Calculated properties

Na2CoGeO4 [Pmn21, No. 31]
functional: r2SCAN+U
C44: 33.3 GPa
C55: 20.6 GPa
C66: 1.5 GPa

AgAuTeSe3 [P21/m, No. 11]
functional: r2SCAN+rVV10
C11: 37.7 GPa
C12: 32.6 GPa
C13: 16.1 GPa
C22: 63.3 GPa
C23: 17.6 GPa
C33: 109 GPa

CaYIr4 [F-43m, No. 216]
functional: DFT-r2SCAN
C11: 280 GPa
C12: 158 GPa
C44: 89.4 GPa

C5H11NO5S [P-1]
functional: r2SCAN+rVV10
C24: 0.8 GPa
C25: -3.6 GPa
C26: 3.2 GPa
C34: -0.8 GPa
C35: -0.6 GPa
C36: -3.3 GPa